Simulation summary

With r2SCAN+rVV10, we obtain for Y$_3$CeRb$_4$Te$_8$ (space group R$\bar{3}$m, rhombohedral) an energy of formation of -1.66 eV/atom.
With WC, we obtain for Mo$_3$Sb (space group Pm$\bar{3}$n, cubic) an energy of formation of 0.13 eV/atom.
With r2SCAN+rVV10, we obtain for GaZn$_2$NaCl$_6$ (space group C2/c, monoclinic) an energy of formation of -1.41 eV/atom.
Calculations on CaZrSb2 (space group R3m) with LAK (remark: doubtful: it includes the strain energy of another functional's geometry) yield an energy of formation of -0.76 eV/atom.
With r2SCAN+D3(BJ), we obtain for Ag$_3$Cd (space group Cmcm, orthorhombic) (remark: doubtful: it includes the strain energy of another functional's geometry) an energy of formation of -0.03 eV/atom.
With PET-OMAD-S (machine-learned potential), we obtain for SnPdAu$_2$ (space group R3m, rhombohedral) an energy of formation of -0.09 eV/atom.
Calculations on ErCsTe$_2$ (space group R$\bar{3}$m, rhombohedral) with DFT (PBEsol) (remark: not the ground state) yield an energy of formation of -1.33 eV/atom.
With DFT-LDA, we obtain for Pt$_7$Au$_2$ (space group P$\bar{3}$1m, trigonal) an energy of formation of 0.05 eV/atom.
Calculations on Nb$_2$CaS$_6$ (space group P$\bar{1}$, triclinic) with DFT (r2SCAN) yield an energy of formation of -1.31 eV/atom.
Calculations on K2YBiTe4 (space group P2/m) with r2SCAN+rVV10 yield an energy of formation of -1.19 eV/atom.
With DFT (r2SCAN), we obtain for Ti$_2$CuSe$_4$ (space group C2/m, monoclinic) an energy of formation of -1.07 eV/atom.
Calculations on AgErS$_2$ (space group I4$_1$md, tetragonal) with DFT (r2SCAN) yield an energy of formation of -1.55 eV/atom.
With DFT (r2SCAN), we obtain for bloedite (Na$_2$Mg(SO$_4$)$_2$·4H$_2$O) an energy of formation of -1.58 eV/atom.
When NaBO2 (R-3c) is measured, the formation enthalpy is -976 kJ/mol (trigonal, 298 K). With DFT (PBEsol), we obtain for NaBO$_2$ (sodium metaborate) (space group R$\bar{3}$c, rhombohedral) an energy of formation of -2.29 eV/atom.
With DFT (r2SCAN), we obtain for MgCu$_2$SiS$_4$ (space group I$\bar{4}$2m, tetragonal) an energy of formation of -0.86 eV/atom.
Calculations on Au$_5$K$_7$O$_2$ (space group Immm, orthorhombic) with DFT (r2SCAN) yield an energy of formation of -0.69 eV/atom.
With DFT (r2SCAN), we obtain for Pd$_4$TiZr$_2$As$_4$ (space group Pm, monoclinic) an energy of formation of -0.85 eV/atom.
Calculations on YPm$_3$Tl$_4$S$_8$ (space group R$\bar{3}$m, rhombohedral) with r2SCAN+rVV10 yield an energy of formation of -1.70 eV/atom.
With DFT (r2SCAN), we obtain for Ta$_4$WC$_5$ (space group R3m, rhombohedral) an energy of formation of -0.10 eV/atom.
Calculations on C$_4$H$_{10}$N$_8$O$_6$ (space group P$\bar{1}$, triclinic) with r2SCAN+rVV10 yield an energy of formation of -0.39 eV/atom.
With WC, we obtain for GaAlO3 (space group Cm) (remark: doubtful: it includes the strain energy of another functional's geometry) an energy of formation of -2.39 eV/atom.
With r2SCAN+rVV10, we obtain for C12H24Cl4CuN6O8S2 (space group P-1) an energy of formation of -0.49 eV/atom.
With DFT (r2SCAN), we obtain for MgScN (space group P3m1) an energy of formation of -1.26 eV/atom.
Calculations on MnK$_3$Cl$_5$ (space group I4/mcm, tetragonal) with r2SCAN+U+rVV10 yield an energy of formation of -2.02 eV/atom.